## orthorhombic Ba<sub>2</sub>SiO<sub>4</sub>
r²SCAN results
one-dimensional root-mean-square displacement of oxygen at 0 K: 6.5 pm
one-dimensional root-mean-square displacement of oxygen at 300 K: 11.4 pm
one-dimensional root-mean-square displacement of silicon at 0 K: 4.2 pm
one-dimensional root-mean-square displacement of silicon at 300 K: 7.4 pm
one-dimensional root-mean-square displacement of barium at 0 K: 3.8 pm
one-dimensional root-mean-square displacement of barium at 300 K: 9.3 pm

## BeCdSn<sub>2</sub>P<sub>4</sub> (I-4)
r²SCAN results
one-dimensional root-mean-square displacement of tin at 0 K: 3.7 pm
one-dimensional root-mean-square displacement of tin at 300 K: 8.7 pm

## chalcopyrite AgAlS<sub>2</sub>
r²SCAN results
one-dimensional root-mean-square displacement of aluminum at 0 K: 5.2 pm
one-dimensional root-mean-square displacement of aluminum at 300 K: 10.0 pm
one-dimensional root-mean-square displacement of sulfur at 0 K: 5.3 pm
one-dimensional root-mean-square displacement of sulfur at 300 K: 11.0 pm
one-dimensional root-mean-square displacement of silver at 0 K: 5.5 pm
one-dimensional root-mean-square displacement of silver at 300 K: 16.7 pm

## 2H-WTe<sub>2</sub>
r²SCAN results
one-dimensional root-mean-square displacement of tellurium at 0 K: 3.4 pm
one-dimensional root-mean-square displacement of tellurium at 300 K: 8.0 pm
one-dimensional root-mean-square displacement of tungsten at 0 K: 3.0 pm
one-dimensional root-mean-square displacement of tungsten at 300 K: 7.6 pm